triclinic Au₂HPS₄ in P1, no. 1
functional: HSE06
calculated bandgap: 3.6 eV

In3GaP3As in Amm2, +2% biaxial strain in the (001) plane
functional: evGW0@r2SCAN
calculated bandgap: 1.1 eV

orthorhombic Mg₅In in Amm2, no. 38, (1 0 0) slab, 6.5 Å thin film
functional: HSE06
calculated bandgap: 0.0 eV

orthorhombic TlAgF₂ in Amm2, no. 38
functional: HSE06
calculated bandgap: 2.2 eV

tetragonal Au₂AgAl in P4/mmm, no. 123, (1 1 0) slab, 6.6 Å thin film
functional: HISS
calculated bandgap: 0.0 eV

monoclinic Mg₂Pb₅S₅Se₂ in Cm, no. 8
functional: HSE06
calculated bandgap: 1.1 eV

orthorhombic K₂TeOF₄ in Cmcm, no. 63
functional: r2SCAN+rVV10
calculated bandgap: 5.4 eV

Sr5MgSe5S in Cm
functional: evGW@r2SCAN
calculated bandgap: 4.0 eV